DFT results

Formula; Space group; Case; Functional; Result
InCdHgAgS₄; #82; -; r2SCAN+rVV10, harmonic; "r2SCAN first phonon gap ω_top/ω_bottom (no gap = 1) 1.5; DFT-r2SCAN zero point energy 31.2 meV/atom; vibrational entropy S_vib at 298 K (r2SCAN) 313.6 J/(mol K)"
ScAgSeS; #160; -; r2SCAN+rVV10, harmonic; "r2SCAN first phonon gap ω_top/ω_bottom (no gap = 1) 1.08; DFT-r2SCAN zero point energy 30.7 meV/atom; vibrational entropy S_vib at 298 K (r2SCAN) 149.2 J/(mol K)"
Cs₂Sb₃Te₆; #12; -; r2SCAN+rVV10, harmonic; "r2SCAN first phonon gap ω_top/ω_bottom (no gap = 1) 1; DFT-r2SCAN zero point energy 15.0 meV/atom; vibrational entropy S_vib at 298 K (r2SCAN) 566 J/(mol K)"
orthorhombic perovskite NbSrO₃; -; -; r2SCAN, harmonic; "r2SCAN first phonon gap ω_top/ω_bottom (no gap = 1) 1.17; DFT-r2SCAN zero point energy 58.1 meV/atom; vibrational entropy S_vib at 298 K (r2SCAN) 112.0 J/(mol K)"
Ca2CuZnAl2Sb2O12; P42/n; -; harmonic phonons (r2SCAN, with PBEsol+U's Born charges); "r2SCAN first phonon gap ω_top/ω_bottom (no gap = 1) 1; DFT-r2SCAN zero point energy 72.4 meV/atom; vibrational entropy S_vib at 298 K (r2SCAN) 324 J/(mol K); constant-volume heat capacity at 298 K (r2SCAN, harmonic approximation) 368 J/(mol K); r2SCAN harmonic volumetric specific heat at 298 K 2.95 MJ/(m³·K)"
AuLa₂LiO₆; #14; element: Au; r2SCAN, harmonic; "r2SCAN first phonon gap ω_top/ω_bottom (no gap = 1) 1.17; DFT-r2SCAN zero point energy 59.1 meV/atom; vibrational entropy S_vib at 298 K (r2SCAN) 220 J/(mol K); average vibrational frequency of Au (r2SCAN) 203 cm^-1; average force constant of the Au atoms from the r2SCAN meta-GGA 784 N/m"
scandium digermanide (ScGe₂); #63; -; r2SCAN, harmonic; "r2SCAN first phonon gap ω_top/ω_bottom (no gap = 1) 1; DFT-r2SCAN zero point energy 30.7 meV/atom; vibrational entropy S_vib at 298 K (r2SCAN) 99.3 J/(mol K)"
PdLi; #187; -; r2SCAN, harmonic; "r2SCAN first phonon gap ω_top/ω_bottom (no gap = 1) 1; DFT-r2SCAN zero point energy 43.0 meV/atom; vibrational entropy S_vib at 298 K (r2SCAN) 56.0 J/(mol K)"
Al₂YSi₂; #164; -; r2SCAN, harmonic; "r2SCAN first phonon gap ω_top/ω_bottom (no gap = 1) 1.21; DFT-r2SCAN zero point energy 45.3 meV/atom; vibrational entropy S_vib at 298 K (r2SCAN) 126.0 J/(mol K)"
thallium gallium ditelluride (TlGaTe₂); #140; element: Tl; r2SCAN, harmonic; "r2SCAN first phonon gap ω_top/ω_bottom (no gap = 1) 1.06; DFT-r2SCAN zero point energy 17.4 meV/atom; vibrational entropy S_vib at 298 K (r2SCAN) 207.2 J/(mol K); average vibrational frequency of Tl (r2SCAN) 33 cm^-1; average force constant of the Tl atoms from the r2SCAN meta-GGA 17 N/m; RMS displacement of Tl along one axis at 0 K (r2SCAN) 0.0566 angstrom"
BaAg4Te3; Cmcm; element: Te; r2SCAN+rVV10, harmonic; "r2SCAN first phonon gap ω_top/ω_bottom (no gap = 1) 1; DFT-r2SCAN zero point energy 15.0 meV/atom; vibrational entropy S_vib at 298 K (r2SCAN) 420.0 J/(mol K); average vibrational frequency of Te (r2SCAN) 97 cm^-1; average force constant of the Te atoms from the r2SCAN meta-GGA 85 N/m"
Mg₂S₂Cl₃; #2; -; r2SCAN+rVV10, harmonic; "r2SCAN first phonon gap ω_top/ω_bottom (no gap = 1) 1.13; DFT-r2SCAN zero point energy 39.8 meV/atom; vibrational entropy S_vib at 298 K (r2SCAN) 203.7 J/(mol K)"